{"compound": "Mg2Ir3Te6", "space_group": "P-31m, No. 162", "method": "PBEsol", "unit cell volume (Z = 1) [Å³]": 257.3}
{"compound": "Al2S3", "space_group": "R-3, No. 148", "method": "r2SCAN", "cell volume V (hexagonal axes) [Å³]": 530.3, "number of formula units Z": 6, "volume per atom [Å³]": 17.68}
{"compound": "Hf3Pt3Sb4", "space_group": "I-43d, No. 220", "method": "r2SCAN", "volume of the conventional unit cell [Å³]": 831.2, "number of formula units Z": 4}
{"compound": "Cs2Pt", "space_group": "Fm-3m", "method": "LDA", "unit cell volume (12 atoms) [Å³]": 463.1}
{"compound": "Sr2NbN3", "space_group": "C2/c, No. 15", "method": "r2SCAN", "cell volume [Å³]": 849.6, "number of atoms in the cell": 48}
{"compound": "Cu2O3", "space_group": "Fdd2, No. 43", "method": "r2SCAN", "volume of the unit cell [Å³]": 392.0, "number of atoms in the cell": 40, "volume per atom [Å³]": 9.800}
{"compound": "Ga3AlAs3Sb", "space_group": "Amm2", "method": "HSE06", "unit-cell volume (16 atoms) [Å³]": 390.2, "volume per atom [Å³]": 24.39}
{"compound": "wurtzite CdTe", "space_group": "P63mc", "method": "PBEsol", "volume of the unit cell [Å³]": 137.1, "number of atoms in the cell": 4, "volume per atom [Å³]": 34.28}
{"compound": "Ru2Pt", "space_group": "Immm, No. 71", "method": "PBEsol", "volume of the unit cell (6 atoms) [Å³]": 83.29}
{"compound": "LiAg2BiCl6", "space_group": "R3, No. 146", "method": "r2SCAN+D4", "cell volume (hexagonal axes, 30 atoms) [Å³]": 721.2}
{"compound": "B3AsSb2", "space_group": "P3m1, No. 156", "method": "r2SCAN+D3(BJ)-ATM", "conventional cell volume (Z = 2) [Å³]": 197.3, "volume per atom [Å³]": 16.44}
{"compound": "LiTeO3F", "space_group": "C2/m, No. 12", "method": "r2SCAN+D3(BJ)", "unit cell volume [Å³]": 338.0, "number of atoms in the cell": 24}